Simulation summary

- Ni6SbSe2 (No. 107): r²SCAN bare plasma frequency ω_pl 3.40 eV, v_F,rms 3.30 ×10⁵ m/s, λ × ρ_0 14.8 ×10⁻¹⁶ Ω m², smallest principal plasma frequency 1.84 eV, largest intraband plasma frequency 3.96 eV, ρλ product along the best axis 11.2 ×10⁻¹⁶ Ω m²
- Al4NiBa (No. 51): r²SCAN bare plasma frequency ω_pl 3.13 eV, v_F,rms 5.11 ×10⁵ m/s, λ × ρ_0 27.2 ×10⁻¹⁶ Ω m², smallest principal plasma frequency 3.00 eV, largest intraband plasma frequency 3.20 eV, ρλ product along the best axis 24.9 ×10⁻¹⁶ Ω m²